Calculated properties

Formula & Space group & Theory & Phonon-limited resistivity at 77 K from the Ziman formula (r2SCAN, including any spin-orbit correction) [micro-ohm cm] \\
\hline
LiCu$_2$Sn & Pmmn & the Boltzmann equation for a metal (r2SCAN, scaled by Ziman's formula, with PBEsol's spin-orbit correction) & 2.08 \\